Computed values

Within vdW-DF2, H5PCl2 in Imm2 (remark: doubtful) is found to have a hole conductivity effective mass (directional harmonic mean) of 4.693 m0. Within DFT-r2SCAN, potassium tellurate in I4/mmm is found to have a hole conductivity effective mass (directional harmonic mean) of 2.209 m0.